Simulation summary

vdW-DF3-opt2 predicts that monoclinic TaS$_3$ has a volume of the unit cell (24 atoms) of 443.5 Å³.